| compound | symmetry | functional | result |
|---|---|---|---|
| Li₂MgP | Pnma | r2SCAN meta-GGA | unit cell volume 269.0 Å³; number of formula units Z 4; volume per atom 16.81 Å³ |
| SnCdSe₂ | P4mm | rev-vdW-DF2 | cell volume (Z = 1) 108.6 Å³ |
| Ga₂In₆Te₆SeS | P1 | DFT-LDA | cell volume V 418.7 Å³; number of formula units Z 1 |
| CsAlH2 | Cmcm | PET-OMat-S+D3(BJ) (machine-learned potential) | volume of the unit cell (16 atoms) 370.1 Å³ |
| Pt₃Ge₂ | Cmcm | r2SCAN meta-GGA | unit cell volume 323.6 Å³; number of atoms in the cell 20 |
| V2W4C3N3 | P3m1 | r2SCAN+rVV10 | cell volume (Z = 1) 117.7 Å³ |
| CoVB₃ | Cmcm | r2SCAN meta-GGA | conventional cell volume (Z = 4) 154.0 Å³ |
| ZnAg₄Sc₅ | P4/mmm | HSE06 hybrid DFT | cell volume (10 atoms) 199.5 Å³ |
| Hf₂PdO₅ | P1̄ | r2SCAN meta-GGA | cell volume (80 atoms) 945.6 Å³ |
| WAsBr | P6₃mc | rev-vdW-DF2 | cell volume V 125.1 Å³; number of atoms in the cell 6 |
| Ca5Pt2Sn5 | C2/m | r2SCAN meta-GGA | volume of the unit cell 617.5 Å³; number of formula units Z 2 |
| Al₂CoY | Cmcm | r2SCAN meta-GGA | unit cell volume 282.1 Å³; number of atoms in the cell 16 |
| Ti₂LaBaN₅ | P4/mmm | DFT (PBEsol) | conventional cell volume (Z = 1) 125.1 Å³; volume per atom 13.90 Å³ |
| AuPd₂Zr | Fmmm | r2SCAN meta-GGA | unit cell volume (Z = 4) 267.4 Å³ |
| Ga₃Rh₃WV₂Ti₃ | Imm2 | r2SCAN+D3(BJ) | unit cell volume (24 atoms) 344.5 Å³ |
| SnFe₂Zr₂ | P4/mbm | DFT (PBEsol) | conventional cell volume (10 atoms) 169.6 Å³ |
| In3PAs2 | Immm | DFT (PBEsol) | volume of the conventional unit cell 262.2 Å³; number of formula units Z 2 |
| MgPb₂SeTe₂ | P3̄m1 | DFT (PBE) | unit cell volume 184.0 Å³; number of formula units Z 1 |
| TaMo₄N₄ | I4/m | r2SCAN+SOC | cell volume V (18 atoms) 195.1 Å³; volume per atom 10.84 Å³ |
| SrLa2Se2F4 | I4/mmm | r2SCAN meta-GGA | unit-cell volume 344.5 Å³; number of formula units Z 2 |
| CuOHBr | P2₁/c | HSE06+D3 | conventional cell volume (16 atoms) 218.7 Å³; volume per atom 13.67 Å³ |
| ordered TiPtS₁.₅Se₂.₅ | Pm | DFT-LDA | volume of the conventional unit cell 227.9 Å³; number of atoms in the cell 12 |
| Si3GeSn2 | P3m1 | WC | unit-cell volume 150.2 Å³; number of formula units Z 1; volume per atom 25.04 Å³ |
| Sn₆STe₅ | P3̄m1 | HSE06 hybrid DFT | conventional cell volume 368.7 Å³; number of atoms in the cell 12 |